Calculated properties

Task: estimate the r2SCAN result for cubic DyAgCu4 [#216].
Answer: unit cell volume 357.1 Å³ and number of formula units Z 4